Computed values

BaTi2PdAs4 (Pbcm) / r2SCAN / unit cell volume: 672.0 Å³ / number of formula units Z: 4
TiS2 (titanium disulfide) (No. 29) / PBE / conventional cell volume: 210.3 Å³ / number of formula units Z: 4